Within PBE+D3(BJ), beta-GaSe (space group P6_3/mmc) is found to have a unit cell volume of 196.8 Å³, a number of formula units Z of 4 and a volume per atom of 24.60 Å³.
Within r²SCAN+rVV10, TlAuH4 (space group Cmmm) is found to have a volume of the unit cell (Z = 2) of 154.6 Å³.
Within r²SCAN, LiY2Cr3O6(CO3)2 (space group P-1) is found to have a cell volume V of 222.2 Å³ and a number of atoms in the cell of 20.
Zr3As4 (space group I-43d) was studied in r²SCAN, where its volume of the conventional unit cell equals 544.8 Å³, its number of formula units Z equals 4 and its volume per atom equals 19.46 Å³.
alpha-Mn2SiO4 was studied in r²SCAN, where its conventional cell volume equals 322.0 Å³, its number of formula units Z equals 4 and its volume per atom equals 11.50 Å³.
Within PET-OMat-S (machine-learned potential), MgCN2 (space group I-42d) is found to have a unit-cell volume (Z = 8) of 457.3 Å³.
Al3RhTi2 (space group P3m1) was studied in HSE, where its unit cell volume (6 atoms) equals 95.40 Å³.
SnGaAgSe4 (space group I-4) was studied in r²SCAN+rVV10, where its volume of the unit cell equals 373.8 Å³ and its number of atoms in the cell equals 14.
Within r²SCAN, MnNbP (space group P-62m) is found to have a unit-cell volume of 122.4 Å³ and a number of formula units Z of 3.
Within EAM (force field), Fe (space group Im-3m) is found to have a volume of the conventional unit cell (2 atoms) of 23.28 Å³.
Zn3Au4Ti (space group P4/mmm) was studied in r²SCAN+SOC, where its cell volume equals 127.2 Å³, its number of formula units Z equals 1 and its volume per atom equals 15.90 Å³.
Within HSE, MgHfZnGa (space group Pmmm) is found to have a unit-cell volume of 70.50 Å³ and a number of formula units Z of 1.
Within r²SCAN+rVV10, TaAgO3 (space group R-3c) is found to have a cell volume V (hexagonal axes, Z = 6) of 361.6 Å³.
Within rSCAN, fcc Pd is found to have a volume of the conventional unit cell (4 atoms) of 59.68 Å³.
VTl3O4 (space group Imm2) was studied in GGA-PBEsol, where its unit-cell volume (16 atoms) equals 305.1 Å³ and its volume per atom equals 19.07 Å³.
Within r²SCAN, Y4N2STe2 (space group C2/m) is found to have a volume of the unit cell of 437.1 Å³, a number of atoms in the cell of 18 and a volume per atom of 24.28 Å³.
PbTh3N (space group Pm-3m) was studied in r²SCAN, where its volume of the unit cell equals 126.1 Å³, its number of formula units Z equals 1 and its volume per atom equals 25.22 Å³.
Within PET-OMat-S (machine-learned potential), Ti2Hf4Si3Ge (space group Amm2) is found to have a unit cell volume (20 atoms) of 349.5 Å³.
AlTiN2 (space group I4_1/amd) was studied in r²SCAN+rVV10, where its unit cell volume equals 142.9 Å³ and its number of atoms in the cell equals 16.
Within optPBE-vdW, kesterite ZnCu2GeTe4 is found to have a volume of the conventional unit cell (Z = 2) of 457.8 Å³ and a volume per atom of 28.61 Å³.
Ti2GaN (space group P63/mmc) was studied in vdW-DF-cx, where its unit cell volume equals 101.8 Å³ and its number of formula units Z equals 2.
Within r²SCAN, RbKReH9 (space group Pnma) is found to have a cell volume V of 624.5 Å³ and a number of formula units Z of 4.
Within rev-vdW-DF2, α-N (space group Pa-3) is found to have a unit cell volume (8 atoms) of 171.3 Å³ and a volume per atom of 21.41 Å³.
Within PET-OMAD-S (machine-learned potential), rock-salt CdS (space group Fm-3m) is found to have a volume of the unit cell of 157.8 Å³ and a number of atoms in the cell of 8.
Within r²SCAN+SOC, BiTlAg2Cl6 (space group R3) is found to have a unit cell volume (hexagonal axes) of 849.8 Å³ and a number of atoms in the cell of 30.
orthorhombic SrH2 was studied in GGA-PBE, where its volume of the unit cell (12 atoms) equals 179.0 Å³ and its volume per atom equals 14.92 Å³.
Within r²SCAN+D3(BJ), C7H3ClN2O2 (space group P-1) is found to have a unit cell volume of 364.9 Å³ and a number of formula units Z of 2.
Within r²SCAN, Hg2SSe (space group P3m1) is found to have a unit cell volume of 111.6 Å³, a number of formula units Z of 1 and a volume per atom of 27.91 Å³.
Within HSE, Mo13Cu3 (space group Amm2) is found to have a unit cell volume of 476.5 Å³ and a number of atoms in the cell of 32.
Zr2GeSiO8 (space group Cmm2) was studied in GGA-PBEsol, where its cell volume V (24 atoms) equals 254.1 Å³ and its volume per atom equals 10.59 Å³.
Within GGA-PBEsol, YGdP2 (space group R-3m) is found to have a unit cell volume (hexagonal axes) of 267.5 Å³ and a number of atoms in the cell of 12.
CaCo2GeAs (space group I4mm) was studied in r²SCAN, where its cell volume (Z = 2) equals 161.4 Å³ and its volume per atom equals 16.14 Å³.